We ran DFT (r2SCAN) on AlAs3BIn (space group No. 8) and found that its unit cell volume is 252.7 Å³, its number of atoms in the cell is 12 and its volume per atom is 21.06 Å³.
When Cu4MgNb2Te8 (space group No. 21) is calculated with DFT (r2SCAN), the unit cell volume (30 atoms) is 910.8 Å³.
When BaAg2O2 (space group I41/amd) is calculated with DFT-PBEsol, the unit cell volume (Z = 4) is 364.6 Å³.
When Sr6CdZr(BO3)6 (space group R-3) is calculated with DFT (r2SCAN), the unit cell volume (hexagonal axes, Z = 3) is 1211 Å³ and the volume per atom is 12.61 Å³.